According to r²SCAN+rVV10, RbNaNpBr$_{6}$ (P$\bar{3}$1c) has a hole effective density of states (Nv) at 300 K of 8.4e+20 cm⁻³, an energy separation to the next valence band of the same spin of 0.00 eV and an energy offset to the valence-band maximum of the other spin channel of 0.63 eV.
According to r²SCAN+rVV10, CdI (P6$_{3}$/mmc) (temperature: 300) has a lattice thermal conductivity along the c axis at 300 K (BTE, r2SCAN) of 0.56 W m-1 K-1.
At the r²SCAN+rVV10 level, C4H12CoN2O6S2 (P21/c) shows a modulus of rigidity (G) of 13.5 GPa, a Young's modulus of 33.9 GPa, a transverse contraction ratio of 0.25, a ρ$_{calc}$ of 2.17 g/cm^3, a K of 21.9 GPa and a universal elastic anisotropy (A$_{U}$) of 1.1.
According to r²SCAN+U shifted to the HSE06 gap, SrLaCoRuO6 (Pc) has a refractive index n$_{a}$ at 589 nm of 2.74, an index of refraction at 589 nm for light polarized perpendicular to the ab-plane of 2.80 and a refractive index at 589 nm for light polarized along b of 2.84.
At the r²SCAN with HSE06 band edges level, O vacancy in In(NO3)3 (Cc) (site 4a at 0.52 0.47 0.71, in equilibrium with the phases into which the crystal would decompose) (remark: further charges may be stable) shows a formation energy with the Fermi level at midgap of 0.92 eV.
According to r²SCAN with spin–orbit coupling, Nb$_{2}$Ir$_{2}$InSb (I$\bar{4}$2d) (remark: The undoped crystal's own electrons and holes change the coefficient by 10 μV/K or more up to 10¹⁸ per cm³ at 600 K and up to 10¹⁹ at 900 K, and the second set's often at heavier doping and lower temperature too. Those values, of which some even have their sign reversed, hang on the gap, and on giving electrons and holes the same relaxation time. HSE06 gives these bands a gap of 1.00 eV) has an intrinsic Seebeck coefficient at 300 K with DOS scattering of -340 uV/K, an intrinsic Seebeck coefficient at 600 K with DOS scattering of -129 uV/K and an intrinsic Seebeck coefficient at 900 K with DOS scattering of -132 uV/K.
At the r²SCAN level, Sc$_{4}$Mo$_{2}$Al$_{3}$C$_{3}$ (C2/c) shows an electric field gradient (EFG) V$_{zz}$ at molybdenum nuclei of 5.16 ×10²¹ V/m², an asymmetry parameter η of the Mo EFG tensor of 0.85, an abs(C$_{Q}$) for Mo of 2.74 MHz and a highest Mo NQR frequency of 0.743 MHz.
At the r²SCAN+rVV10 with HSE06 band edges level, antisite Bi on the Ag sublattice in AgBi$_{2}$Se$_{3}$Cl (P2$_{1}$/m) (Δμ at the growth limit of lowest defect ΔH$_{f}$) (remark: further charges may be stable) shows a formation energy at the VBM for charge state +2 of -1.10 eV, a formation energy at the VBM for charge state +1 of 0.00 eV and a formation energy at the VBM for charge state 0 of 1.10 eV.
At the r²SCAN level, W$_{2}$Mo$_{5}$Cr (P2/m) shows a free-carrier plasma frequency of 5.19 eV, an RMS Fermi velocity of 6.10 ×10⁵ m/s, a figure of merit ρ$_{0λ}$ of 12.2 ×10⁻¹⁶ Ω m², a lowest Drude plasma frequency of 4.97 eV, a highest plasma frequency ω$_{p}$ in any direction of 5.43 eV and a resistivity scaling figure of merit ρλ for the best axis of 11.0 ×10⁻¹⁶ Ω m².
At the r²SCAN+U shifted to the HSE06 gap level, KCrP2O7 (P21/c) shows a direct absorption edge (α = 1 μm⁻¹) of 5.30 eV, a calculated E$_{onset}$ − E$_{g}$ of 0.00 eV, a direct absorption edge (α = 10 μm⁻¹) of 5.78 eV, an α$_{direct}$ at λ = 589 nm of 0.00 per μm and a theoretical maximum power conversion efficiency of a 0.5 μm thick solar cell from direct absorption of 0.0 %.
According to r²SCAN, CaRh$_{2}$Sn$_{4}$ (Pnma) has an electric field gradient (EFG) V$_{zz}$ at calcium nuclei of 1.56 ×10²¹ V/m², an asymmetry parameter η of the Ca EFG tensor of 0.46, an abs(C$_{Q}$) for Ca of 1.54 MHz and a highest Ca NQR frequency of 0.323 MHz.
According to HSE06 with spin–orbit coupling, SrMg3Si2 (C2/m) has a Seebeck coefficient at zero doping and T = 300 K of 12 uV/K, a Seebeck coefficient at zero doping and T = 600 K of 25 uV/K and a Seebeck coefficient at zero doping and T = 900 K of 39 uV/K.
According to r²SCAN, SrMg$_{2}$P$_{2}$ (P$\bar{3}$m1) has a lattice contribution to the thermal conductivity at 300 K, maximized over direction (Boltzmann equation, r2SCAN functional) of 8.00 W m-1 K-1, a r2SCAN-BTE orientationally averaged lattice thermal conductivity at 300 K in the isotopically pure limit of 7.56 W m-1 K-1, a proportion of heat-carrying phonon scattering due to four-phonon interactions in an r2SCAN BTE calculation at 300 K of 4.0 %, a κ-weighted median phonon MFP (r2SCAN, BTE, 300 K) of 51.5 nm, an aa component of the lattice thermal conductivity tensor at 300 K (BTE with r2SCAN force constants) of 8.00 W m-1 K-1 and a b-axis κ$_{l}$ at T = 300 K obtained by solving the BTE with the r²SCAN functional of 8.00 W m-1 K-1.
At the PET-OMat-S (machine-learned potential) level, MoAu6Al (P4/mmm) (remark: not the ground state) shows a frequency of the lowest Γ-point optical mode (negative values denote imaginary frequencies) of 34.14 cm^-1.
At the r²SCAN level, Y$_{6}$Ga$_{2}$S$_{3}$ (C2/m) shows a free-carrier plasma frequency of 2.13 eV, an RMS Fermi velocity of 2.80 ×10⁵ m/s, a figure of merit ρ$_{0λ}$ of 32.9 ×10⁻¹⁶ Ω m², a lowest Drude plasma frequency of 2.01 eV, a highest plasma frequency ω$_{p}$ in any direction of 2.34 eV and a resistivity scaling figure of merit ρλ for the best axis of 28.2 ×10⁻¹⁶ Ω m².
According to r²SCAN, Mn$_{4}$Fe$_{2}$Ga$_{3}$ (P$\bar{3}$m1) has an absorptive part of the interband relative permittivity at 3 eV of 12 and an absorptive part of the interband relative permittivity at 5 eV of 8.0.
At the r²SCAN level, Y$_{3}$CoAl (C2/m) shows an average Bader charge of Y of 1.29 e, an average Bader charge of Co of -2.04 e and an average Bader charge of Al of -1.83 e.
According to SevenNet-l3i5+D3(BJ) (machine-learned potential), GaAlN$_{2}$ (P3m1) (ε$_{biax}$ = -1.2% in the (10$\bar{1}$0) plane) has a volume per atom of 10.8 A^3/atom.
According to r²SCAN, Sr3Al2PuO9 (P-3m1) has a m$_{e}$* of 14.00 mₑ.
According to PBEsol+DMFT at 600 K with a fixed double counting, paramagnetic, ZrTiFe$_{4}$ (F$\bar{4}$3m) (double counting: fixed, bands: pbesol, kelvin: 600) has a DMFT gap in the paramagnetic phase of 0.0 eV, a DMFT quasiparticle mass enhancement m*/m$_{b}$ of 2.05, a DMFT Sommerfeld coefficient per mole of formula units of 64.0 mJ/(mol K²), a largest persistent on-site moment along one axis in the paramagnetic DMFT solution of 0.90 μ_B and a maximum DMFT instantaneous local moment √⟨m_z²⟩ of 2.02 μ_B.
According to r²SCAN, Ho$_{2}$Ni$_{2}$In (P4/mbm) has a formation energy per atom of -0.55 eV atom⁻¹.
According to r²SCAN with spin–orbit coupling, BaY4Si5O17 (P21/m) has an E$_{g}$ (r2SCAN+SOC) of 5.57 eV.
At the PBEsol level, Ru$_{2}$Ni$_{3}$Ag (P4/mmm) (lattice fixed to that of Fe$_{2}$Ni$_{3}$Ag) (remark: without LO-TO splitting) shows a highest-frequency Γ mode without LO–TO splitting of 298 cm^-1.
At the r²SCAN level, Ca$_{2}$Hf$_{3}$O$_{8}$ (C2/m) shows a modulus of rigidity (G) of 55 GPa and a Young's modulus of 144 GPa.